DFT results

With r²SCAN+U, we obtain for BiO3V in P2_1/c a unit cell volume of 240.2 Å³ and a number of formula units Z of 4.
With PET-MAD-S 1.6 (machine-learned potential), we obtain for Cu4Al4S4Te3Se in Pm a unit cell volume of 350.7 Å³ and a number of formula units Z of 1.
Calculations on Al5CoPd3Pt in Pmm2 with DFT-HSE06 (remark: doubtful) yield a unit cell volume of 138.8 Å³ and a number of formula units Z of 1.
With DFT-PBEsol, we obtain for Co3CuTaTi in R3m a unit cell volume (hexagonal axes) of 219.9 Å³ and a number of atoms in the cell of 18.
With vdW-DF2, we obtain for HfAg in P4/nmm a unit cell volume (Z = 2) of 84.68 Å³.
Calculations on HfTiSe4 in I-4m2 with MACE-MPA-0 (machine-learned potential) yield a unit cell volume (12 atoms) of 305.3 Å³.
Calculations on O6Ra2TaTl in Fm-3m with r²SCAN-L yield a unit cell volume of 623.1 Å³, a number of atoms in the cell of 40 and a volume per atom of 15.58 Å³.
Calculations on Bi2K2LaLi in P-4m2 with DFT-r2SCAN yield a unit cell volume (Z = 1) of 232.3 Å³.